Computed values

[r²SCAN] CaMgAg₂Ga₂ [#164] (remark: metallic, and in good metals electrons carry most of the heat): B/G ratio = 1.95, longitudinal sound velocity = 4.23 km s⁻¹, shear-wave speed cs = 2.33 km s⁻¹, mean sound speed = 2.60 km s⁻¹, ΘD = 283 K, minimal lattice thermal conductivity (k_min) = 0.66 W/m·K
[r²SCAN] Tb₃Co₃Ga [#63] (remark: metallic, and in good metals electrons carry most of the heat): B/G ratio = 2.97, longitudinal sound velocity = 3.67 km s⁻¹, shear-wave speed cs = 1.77 km s⁻¹, mean sound speed = 1.99 km s⁻¹, ΘD = 221 K, minimal lattice thermal conductivity (k_min) = 0.56 W/m·K
[r²SCAN] Ba8AgAu5 [I-4] (remark: metallic, and in good metals electrons carry most of the heat): B/G ratio = 3.87, longitudinal sound velocity = 2.12 km s⁻¹, shear-wave speed cs = 0.93 km s⁻¹, mean sound speed = 1.05 km s⁻¹, ΘD = 94 K, minimal lattice thermal conductivity (k_min) = 0.20 W/m·K
[r²SCAN] LaV3O9 [P21/m]: B/G ratio = 3.47, longitudinal sound velocity = 4.96 km s⁻¹, shear-wave speed cs = 2.26 km s⁻¹, mean sound speed = 2.55 km s⁻¹, ΘD = 320 K, minimal lattice thermal conductivity (k_min) = 0.94 W/m·K
[r2SCAN+rVV10] NiMn₂Se₃ [#11] (remark: metallic, and in good metals electrons carry most of the heat): B/G ratio = 1.60, longitudinal sound velocity = 3.59 km s⁻¹, shear-wave speed cs = 2.09 km s⁻¹, mean sound speed = 2.32 km s⁻¹, ΘD = 258 K, minimal lattice thermal conductivity (k_min) = 0.60 W/m·K
[r²SCAN] MnPd₄Au₇ [#2] (remark: metallic, and in good metals electrons carry most of the heat): B/G ratio = 4.21, longitudinal sound velocity = 3.66 km s⁻¹, shear-wave speed cs = 1.55 km s⁻¹, mean sound speed = 1.76 km s⁻¹, ΘD = 206 K, minimal lattice thermal conductivity (k_min) = 0.58 W/m·K
[r²SCAN] CaMg11Pd [C2/m] (remark: metallic, and in good metals electrons carry most of the heat): B/G ratio = 2.07, longitudinal sound velocity = 5.47 km s⁻¹, shear-wave speed cs = 2.96 km s⁻¹, mean sound speed = 3.31 km s⁻¹, ΘD = 347 K, minimal lattice thermal conductivity (k_min) = 0.79 W/m·K